{"formula": "AgAsTeO6", "sg": "P312", "xc": "r2SCAN", "unit cell volume (Z = 1) [Å³]": 115.9}
{"formula": "CoNi", "sg": "Pmma", "xc": "r2SCAN", "unit cell volume (Z = 4) [Å³]": 85.12}
{"formula": "RbCuO", "sg": "I4/mmm, tetragonal", "xc": "r2SCAN", "unit cell volume [Å³]": 523.0, "number of formula units Z": 8}
{"formula": "Cs₂CuS₂", "sg": "I4/mmm, tetragonal", "xc": "r2SCAN", "unit cell volume (Z = 2) [Å³]": 395.8}